formula, space group, functional, result
trigonal Cl₆InRbTl, P312, r2SCAN+rVV10, magnitude of CQ(Cl) 19.9 MHz; highest zero-field quadrupole resonance frequency of the Cl nuclei 11.1 MHz
tetragonal BiNi₂Sc₄Zr, I4/mcm, r2SCAN meta-GGA, magnitude of CQ(Zr) 44.5 MHz; highest zero-field quadrupole resonance frequency of the Zr nuclei 13.3 MHz; EFG Vzz (Ni) 4.21 ×10²¹ V/m²; nickel electric field gradient (EFG) asymmetry parameter 0.03; magnitude of CQ(Ni) 16.5 MHz; highest zero-field quadrupole resonance frequency of the Ni nuclei 8.24 MHz
orthorhombic Cs₂MnSe₃, Cmcm, r2SCAN+rVV10, magnitude of CQ(Mn) 13.1 MHz; highest zero-field quadrupole resonance frequency of the Mn nuclei 3.80 MHz
orthorhombic CaLaZn₃, Cmcm, r2SCAN meta-GGA, magnitude of CQ(La) 10.3 MHz; highest zero-field quadrupole resonance frequency of the La nuclei 2.19 MHz
monoclinic AsNiSb, P2/m, r2SCAN meta-GGA, magnitude of CQ(As) 59.4 MHz; highest zero-field quadrupole resonance frequency of the As nuclei 31.1 MHz
Sc3Ru3SiAs2, P-62m, r2SCAN meta-GGA, magnitude of CQ(As) 70.0 MHz; highest zero-field quadrupole resonance frequency of the As nuclei 35.0 MHz
orthorhombic K₂Se₂Zn, Ibam, r2SCAN+rVV10, magnitude of CQ(Zn) 2.38 MHz; highest zero-field quadrupole resonance frequency of the Zn nuclei 0.663 MHz; EFG Vzz (Se) -13.6 ×10²¹ V/m²; selenium electric field gradient (EFG) asymmetry parameter 0.02
tetragonal Ca₂GaIr₄Si₃, P4̄m2, r2SCAN meta-GGA, magnitude of CQ(Ga) 7.78 MHz; highest zero-field quadrupole resonance frequency of the Ga nuclei 3.89 MHz
hexagonal Al₃Hf₃Ti₂, P6₃/mcm, r2SCAN meta-GGA, magnitude of CQ(Ti) 11.7 MHz; highest zero-field quadrupole resonance frequency of the Ti nuclei 2.52 MHz; EFG Vzz (Al) 1.80 ×10²¹ V/m²; aluminum electric field gradient (EFG) asymmetry parameter 0.25; magnitude of CQ(Al) 6.38 MHz; highest zero-field quadrupole resonance frequency of the Al nuclei 1.89 MHz
orthorhombic GePdTe₄, Cmc2₁, r2SCAN+rVV10, magnitude of CQ(Ge) 48.3 MHz; highest zero-field quadrupole resonance frequency of the Ge nuclei 7.99 MHz
Ir3Zn2Ga2, R-3m, r2SCAN meta-GGA, magnitude of CQ(Ga) 32.8 MHz; highest zero-field quadrupole resonance frequency of the Ga nuclei 16.4 MHz
tetragonal Bi₂OSSr₅, P4/mmm, r2SCAN+rVV10, magnitude of CQ(O) 2.90 MHz; highest zero-field quadrupole resonance frequency of the O nuclei 0.869 MHz; EFG Vzz (S) -5.06 ×10²¹ V/m²; sulfur electric field gradient (EFG) asymmetry parameter 0.00; magnitude of CQ(S) 8.49 MHz; highest zero-field quadrupole resonance frequency of the S nuclei 4.25 MHz
orthorhombic CsMgPbRb, Ama2, r2SCAN meta-GGA, magnitude of CQ(Rb) 7.62 MHz; highest zero-field quadrupole resonance frequency of the Rb nuclei 3.86 MHz; EFG Vzz (Mg) -3.70 ×10²¹ V/m²; magnesium electric field gradient (EFG) asymmetry parameter 0.13; magnitude of CQ(Mg) 17.8 MHz; highest zero-field quadrupole resonance frequency of the Mg nuclei 5.33 MHz
Cs2NaAsO4, P21/m, r2SCAN meta-GGA, magnitude of CQ(As) 9.63 MHz; highest zero-field quadrupole resonance frequency of the As nuclei 4.98 MHz
triclinic F₈Hg₂LiRb, P1̄, r2SCAN meta-GGA, magnitude of CQ(Li) 0.141 MHz; highest zero-field quadrupole resonance frequency of the Li nuclei 0.080 MHz
orthorhombic MgN₂Zr, Pnma, r2SCAN meta-GGA, magnitude of CQ(Zr) 13.3 MHz; highest zero-field quadrupole resonance frequency of the Zr nuclei 3.61 MHz